Computed values

formula & symmetry & case & expt. & method & remark & computed band gap [eV] \\
\hline
tetragonal CdLiRbTe$_2$ & I$\bar{4}$m2, No. 119 & using the RbLiMgTe$_2$ cell parameters & - & SCAN & - & 1.80 \\
tetragonal Pt$_3$PdY$_2$Si$_4$ & P$\bar{4}$m2, No. 115 & - & - & r2SCAN & - & 0.00 \\
CsCuS4 & P212121 & - & - & HSE06 & - & 2.85 \\
hexagonal AlGaLa & P$\bar{6}$m2, No. 187 & - & - & WC & - & 0.00 \\
trigonal HgO & P3$_2$21, No. 154 & uniaxial [11$\bar{2}$0] strain of +2% & unstrained HgO (montroydite, Pnma): band gap = 1.9 eV & DD-PBE0 & - & 2.84 \\
orthorhombic AlGaPAs & Pmm2, No. 25 & (100) in-plane biaxial strain of +1.5% & - & HSE06 & - & 1.79 \\
Tm3CuSiS7 & P63 & - & - & HSE06 & 4f levels left out & 2.94 \\
trigonal Ca$_2$SrAs$_2$ & P$\bar{3}$m1, No. 164 & (0001) in-plane biaxial strain of +2.4% & - & r2SCAN+D3(BJ)-ATM & - & 1.72 \\